Simulation summary

Within r2SCAN, BiGaO₃ (#8) is found to have a refractive index for light polarized at θ = 13° from z and φ = 180° from x of 2.109, a refractive index for light polarized at θ = 77° from z and φ = 0° from x of 2.320 and a refractive index n_b (E ∥ b) of 2.322.

Within r2SCAN+rVV10, Sr₂NiRh (#160) (remark: metallic, and in good metals electrons carry most of the heat) is found to have a bulk/shear modulus ratio of 2.50, a longitudinal speed of sound of 3.07 km s⁻¹, a transverse speed of sound of 1.57 km s⁻¹, a Debye-averaged speed of sound of 1.76 km s⁻¹, a characteristic Debye temperature Θ of 168 K and a κ_ph,min of 0.36 W/mK.

Within r2SCAN, AgCd2(PO4)2 (P-1) is found to have a number of 4d electrons per silver atom in filled states of 9.4, a band center ε_4d − E_VBM of occupied Ag states of -3.15 eV, a number of 4d electrons per cadmium atom in filled states of 9.9, a band center ε_4d − E_VBM of occupied Cd states of -6.77 eV, a number of 3p electrons per phosphorus atom in filled states of 1.0 and a band center ε_3p − E_VBM of occupied P states of -5.59 eV.

Ag2CdGeS4 (Pmn21) was studied in r2SCAN (remark: signs depend on the cell's orientation), where its r33 (ionic) equals -1.49 pm/V, its r23 (ionic) equals 1.23 pm/V, its r42 (ionic) equals 0.68 pm/V, its r51 (ionic) equals 1.14 pm/V and its r13 (ionic) equals 0.84 pm/V.